Crystal, Symmetry, Functional, Electron effective mass [electron masses]
orthorhombic Rb2OsF8, Imm2, r2SCAN, 10.00